* Mg₃Cd₃Se₅Te [No. 156], -1.6% uniaxial strain along [0001]: HSE06 frequency of the lowest Γ-point optical mode (negative values denote imaginary frequencies) 23.35 cm^-1
* Ag₂GaAlO₄ [No. 58]: PET-OMAD-S (machine-learned potential) frequency of the lowest Γ-point optical mode (negative values denote imaginary frequencies) 41.13 cm^-1, directionally averaged lattice thermal conductivity κL at 300 K 19.19 W/mK, average κL at 300 K (isotopically pure) 19.45 W/mK
* GaSb (gallium(III) antimonide), -2% biaxial strain in the (001) plane: r²SCAN frequency of the lowest Γ-point optical mode (negative values denote imaginary frequencies) 228.8 cm^-1, directionally averaged lattice thermal conductivity κL at 300 K 38.40 W/mK, basal-plane (⊥ c) lattice thermal conductivity at T = 300 K 38.01 W/mK, lattice thermal conductivity κL along c at 300 K 39.17 W/mK, average κL at 300 K (isotopically pure) 39.48 W/mK; vs experiment: unstrained GaSb (cubic, F-43m): thermal conductivity 0.33 W/(cm K), or 33 W/(m K) (300 K); unstrained GaSb (zincblende, F-43m): thermal conductivity 33 W/(m K) (298 K), thermal conductivity 0.32 W/(cm K) (single crystal, 300 K)
* CrB₂ (chromium diboride) [No. 194]: r²SCAN frequency of the lowest Γ-point optical mode (negative values denote imaginary frequencies) 157.8 cm^-1
* Cu₂ZnSnSeTe₃ [No. 8]: PBEsol frequency of the lowest Γ-point optical mode (negative values denote imaginary frequencies) 49.97 cm^-1
* ZrSeTe [No. 186]: rVV10 frequency of the lowest Γ-point optical mode (negative values denote imaginary frequencies) 15.86 cm^-1
* InGa₃P₃As [No. 160], -0.5% biaxial strain in the (0001) plane: CHGNet 0.3.0+D3(BJ) (machine-learned potential) frequency of the lowest Γ-point optical mode (negative values denote imaginary frequencies) 24.03 cm^-1
* Ta2Si3C4Ge [R3m], at 6 GPa: r²SCAN frequency of the lowest Γ-point optical mode (negative values denote imaginary frequencies) 51.79 cm^-1
* Ga₃AlSbAs₃ [No. 156]: r²SCAN frequency of the lowest Γ-point optical mode (negative values denote imaginary frequencies) 44.92 cm^-1
* BaNiBiO₆ [No. 149], on the lattice of BaPtBiO6: PBEsol frequency of the lowest Γ-point optical mode (negative values denote imaginary frequencies) 76.07 cm^-1
* MgNbI₄ [No. 166]: r2SCAN+D3(BJ) frequency of the lowest Γ-point optical mode (negative values denote imaginary frequencies) 18.00 cm^-1
* CaAgI₅Br [No. 1], on the lattice of SrAgI5Br: PBEsol frequency of the lowest Γ-point optical mode (negative values denote imaginary frequencies) 17.15 cm^-1
* TiVGe [I4/mmm], -0.5% uniaxial strain along [100]: MACE-MPA-0 (machine-learned potential) frequency of the lowest Γ-point optical mode (negative values denote imaginary frequencies) 128.0 cm^-1
* B1 hafnium(III) nitride, +1.8% shear strain between [110] and [001]: PBEsol frequency of the lowest Γ-point optical mode (negative values denote imaginary frequencies) 500.4 cm^-1, electron-phonon mass enhancement parameter λ 0.713, mean free path of electrons at 300 K 6.055 nm
* TiRh₂NiB [No. 123]: MACE-MPA-0 (machine-learned potential) frequency of the lowest Γ-point optical mode (negative values denote imaginary frequencies) 55.71 cm^-1
* In₅NP₃As [No. 44], -2% uniaxial strain along [100]: GFN1-xTB (tight binding) frequency of the lowest Γ-point optical mode (negative values denote imaginary frequencies) 23.39 cm^-1
* Ti₄AlN₂S [No. 187]: MACE-MPA-0 (machine-learned potential) frequency of the lowest Γ-point optical mode (negative values denote imaginary frequencies) 112.5 cm^-1
* ZrSn2S6 [R-3], on the lattice of ZrSn2Se6: rVV10 frequency of the lowest Γ-point optical mode (negative values denote imaginary frequencies) -53.46 cm^-1
* Al₃NP₂ [No. 156], -1% biaxial strain in the (0001) plane: r²SCAN frequency of the lowest Γ-point optical mode (negative values denote imaginary frequencies) 98.45 cm^-1
* δ-WN [P-6m2], +3.6% shear strain between [1-100] and [11-20]: PBEsol frequency of the lowest Γ-point optical mode (negative values denote imaginary frequencies) 455.7 cm^-1
* NaCdIrH₆ [No. 216], at 2.5 GPa: r²SCAN frequency of the lowest Γ-point optical mode (negative values denote imaginary frequencies) 81.11 cm^-1
* ordered In₀.₅Al₀.₅Cl₃ [No. 5], +0.5% biaxial strain in the (001) plane: rVV10 frequency of the lowest Γ-point optical mode (negative values denote imaginary frequencies) 75.91 cm^-1
* Cd₆Se₂TeS₃ [No. 1]: r²SCAN frequency of the lowest Γ-point optical mode (negative values denote imaginary frequencies) 35.72 cm^-1
* InP (indium monophosphide), +1.6% uniaxial strain along [110]: PBEsol frequency of the lowest Γ-point optical mode (negative values denote imaginary frequencies) 292.2 cm^-1, directionally averaged lattice thermal conductivity κL at 300 K 63.56 W/mK, average κL at 300 K (isotopically pure) 64.18 W/mK; vs experiment: unstrained InP (zincblende, F-43m): thermal conductivity 68 W/(m K) (298 K)
* Rb₃ScBr₆ [No. 148]: PBEsol frequency of the lowest Γ-point optical mode (negative values denote imaginary frequencies) 35.26 cm^-1, mean high-frequency relative permittivity 2.954, n_avg (long-wavelength limit, mean over directions) 1.719, refractive index difference ne − no 0.025
* Ni₂P (dinickel phosphide) [No. 225]: LDA frequency of the lowest Γ-point optical mode (negative values denote imaginary frequencies) 246.2 cm^-1
* BaEu4Ca [P4/mmm]: PBEsol frequency of the lowest Γ-point optical mode (negative values denote imaginary frequencies) 29.91 cm^-1
* N₂SeS₂O₂ [No. 15], at 1.5 GPa: rVV10 frequency of the lowest Γ-point optical mode (negative values denote imaginary frequencies) 47.12 cm^-1
* Sc₂ZnGeO₆ [No. 146], +5.4% shear strain between [11-20] and [1-100]: PBEsol frequency of the lowest Γ-point optical mode (negative values denote imaginary frequencies) 104.5 cm^-1, mean high-frequency relative permittivity 4.725, n_avg (long-wavelength limit, mean over directions) 2.174
* Ga₄AsPSb₂ [No. 82], +1.5% uniaxial strain along [100]: r²SCAN frequency of the lowest Γ-point optical mode (negative values denote imaginary frequencies) 71.94 cm^-1
* Ta2NbV3C3 [P3m1]: PET-OMat-S (machine-learned potential) frequency of the lowest Γ-point optical mode (negative values denote imaginary frequencies) 47.34 cm^-1
* MgPbCdO₂ICl [No. 8]: PBEsol frequency of the lowest Γ-point optical mode (negative values denote imaginary frequencies) 44.58 cm^-1, mean high-frequency relative permittivity 5.186, n_avg (long-wavelength limit, mean over directions) 2.277